{"formula": "cubic Nb3W", "sg": "Fm-3m, no. 225", "xc": "r2SCAN", "absorption of a small sphere in water (400 to 700 nm) [μm²/μm³]": 12, "absorption of a small sphere in water (700 to 1350 nm) [μm²/μm³]": 4.7}